First-principles data

| Crystal | Space group | System | Method | Remark | Result |
|---|---|---|---|---|---|
| Hg2MgTe3 | Cmc21 | Te-site vacancy (V_Te), site 8b at 0.16 0.33 0.87 | DD-RSH-CAM | further charges may be stable | transition level above valence band (+2/0) 0.77 eV; transition level below conduction band (+2/0) 0.68 eV |
| Ga3LaNi2 | P6/mmm | - | DFT (r2SCAN) | - | resistivity times mean free path along worst axis 12.6 ×10⁻¹⁶ Ω m² |